| Formula | Symmetry | Case | Theory | QS(Au) [mm/s] |
|---|---|---|---|---|
| Li$_{2}$AuTl | No. 216 | Au-197 Moessbauer spectrometry | DFT-r2SCAN | 0.00 |